DFT results

Mn2NiPt9 (P4/mmm)
functional: r2SCAN
field gradient's asymmetry (Mn): 0.00

cubic Ba4MgSb3O12 (Im-3m)
functional: r2SCAN
field gradient's asymmetry (Sb): 0.00
quadrupole coupling size (Sb): 250 MHz
highest NQR line (Sb): 74.9 MHz

trigonal KLiPbCl6 (P312)
functional: r²SCAN+rVV10
field gradient's asymmetry (Pb): 0.00
field gradient Vzz (Cl): 18.4 ×10²¹ V/m²
field gradient's asymmetry (Cl): 0.18
quadrupole coupling size (Cl): 36.4 MHz
highest NQR line (Cl): 18.3 MHz

monoclinic Ba6PtAs2 (C2/m)
functional: r²SCAN+rVV10
field gradient's asymmetry (As): 0.06

orthorhombic RuIr3O8 (Immm)
functional: r2SCAN
field gradient's asymmetry (Ru): 0.97
quadrupole coupling size (Ru): 126 MHz
highest NQR line (Ru): 33.4 MHz

orthorhombic CaMn5O7 (Cmcm)
functional: r²SCAN+U
field gradient's asymmetry (Ca): 0.41

filled skutterudite SrRu4Sb12
functional: r2SCAN
field gradient's asymmetry (Sb): 0.51
quadrupole coupling size (Sb): 239 MHz
highest NQR line (Sb): 68.4 MHz

YScC (P3m1)
functional: r²SCAN+rVV10
field gradient's asymmetry (C): 0.00

orthorhombic TlCr2OsO8 (Cmmm)
functional: r²SCAN+U
field gradient's asymmetry (Tl): 0.62
field gradient Vzz (Cr): 3.19 ×10²¹ V/m²
field gradient's asymmetry (Cr): 0.49
quadrupole coupling size (Cr): 11.6 MHz
highest NQR line (Cr): 6.02 MHz